Calculated properties

We ran r²SCAN on TiTa2W3N6 (P3m1, trigonal) and found that its energy of formation is -0.84 eV/atom.
When ScMgZr2C (P4/mmm, tetragonal) is calculated with r²SCAN, the field gradient Vzz (Sc) is -8.31 ×10²¹ V/m², the field gradient's asymmetry (Sc) is 0.00, the quadrupole coupling size (Sc) is 44.2 MHz, the highest NQR line (Sc) is 9.47 MHz, the field gradient Vzz (Mg) is -0.04 ×10²¹ V/m² and the field gradient's asymmetry (Mg) is 0.00.
We ran r²SCAN on Rb2Sn3Te5 (C2/m, monoclinic) and found that its energy of formation is -0.60 eV/atom.
We ran optB88-vdW on LiTaTe2 (P63/mmc, hexagonal) and found that its lowest optical phonon at the zone centre (negative if imaginary) is 33.42 cm⁻¹.
We ran r²SCAN on Ru2PdSi2 (P4/mbm, tetragonal) and found that its volume is 13.3 Å³/atom.
When hexagonal ZrO (at a pressure of 20 GPa) is calculated with mBEEF, the density of states within about 0.2 eV of the Fermi level is 0.024 states/eV per atom.
When Ba4P (Cm) is calculated with r²SCAN+rVV10, the magnetisation is 0.028 T and the spin polarisation at Fermi level is 8 %.
When the (012) surface of Ga7AlSb4As4 (P2) is calculated with r²SCAN+rVV10, the surface energy is 0.77 J/m2.
We ran r²SCAN on Ta2WTc (Fm-3m) and found that its volume is 16.4 Å³/atom.
When amorphous Hf0.6Ta0.4O1.34N0.57 on Si is calculated with r²SCAN (remark: a learned potential made the glass; this method failed its lab check), the insulator density is 8.819 g/cm³ and the insulator's optical permittivity is 5.128.
When Mg5Rh3 (Cmmm, orthorhombic) is calculated with r²SCAN, the states at the Fermi level is 0.22 per eV per atom.
When Ba4PdZn3 (Pmm2, orthorhombic) is calculated with r²SCAN, the bulk modulus is 20 GPa.
We ran r²SCAN on Ba2LaZrO6 (C2/m, monoclinic) and found that its plasma frequency is 1.77 eV, its rms Fermi velocity is 1.75 ×10⁵ m/s, its resistivity times mean free path is 30.1 ×10⁻¹⁶ Ω m², its lowest plasma frequency is 1.64 eV, its highest plasma frequency is 1.93 eV and its resistivity times mean free path along best axis is 26.0 ×10⁻¹⁶ Ω m².
When an a-Al0.5Hf0.5O1.07N0.46/4H-SiC stack is calculated with r²SCAN with hybrid band edges (remark: a learned potential made the glass; this method failed a lab check: barrier for electrons), the electron barrier is 0.651 eV.
When Zr2Nb4Ge3C3 (C2/c) is calculated with r²SCAN, the mean Bader charge (Zr) is 1.69 e, the mean Bader charge (Nb) is 1.35 e, the mean Bader charge (Ge) is -0.98 e and the mean Bader charge (C) is -1.94 e.
We ran GGA-PBEsol on Zn2AgInTe4 (I-42m, tetragonal) and found that its lowest optical phonon at the zone centre (negative if imaginary) is 41.30 cm⁻¹, its mean lattice thermal conductivity at 300 K is 4.757 W/(m K), its lattice thermal conductivity across the c axis at 300 K is 4.820 W/(m K), its lattice thermal conductivity along the c axis at 300 K is 4.630 W/(m K) and its mean lattice thermal conductivity at 300 K with a single isotope of each element is 4.803 W/(m K).
When KScNpCl6 (C2/c, monoclinic) is calculated with r²SCAN+U, the quadrupole coupling size (Sc) is 18.7 MHz and the highest NQR line (Sc) is 4.01 MHz.
When holes in NaCl-type DyP is calculated with HSE, the highest power factor over relaxation time (300 K) is 2.5 ×10¹⁰ W/(m K² s), the highest power factor over relaxation time (600 K) is 7.7 ×10¹⁰ W/(m K² s) and the highest power factor over relaxation time (900 K) is 14 ×10¹⁰ W/(m K² s).
We ran HSE on CoMo3 (Immm, orthorhombic) (+1% [001] uniaxial strain) and found that its density of states within about 0.2 eV of the Fermi level is 0.523 states/eV per atom, its spin polarisation near the Fermi level is 0.86 % and its largest spin moment on one atom is 2.135 μB.
When Ti2Hf3WC3 (P3m1) is calculated with HSE12s+SOC, the density of states within about 0.2 eV of the Fermi level is 0.542 states/eV per atom.
When AgCuS (Cmcm, orthorhombic) is calculated with HSE06+SOC, the undoped Seebeck coefficient (a, 600 K) is 380 μV/K, the undoped Seebeck coefficient (a, 900 K) is 96 μV/K, the undoped Seebeck coefficient (c, 600 K) is -775 μV/K and the undoped Seebeck coefficient (c, 900 K) is -614 μV/K.
We ran r²SCAN on Zr3NiCuAuAl3 (P-6, hexagonal) and found that its bulk modulus is 142 GPa.
When Ca4GaP (P4/mmm, tetragonal) is calculated with PBEsol+SOC, the density of states within about 0.2 eV of the Fermi level is 0.530 states/eV per atom.
We ran r²SCAN on the (001) surface of Ra2ZrS4 (Pnma) and found that its surface energy is 0.30 J/m2.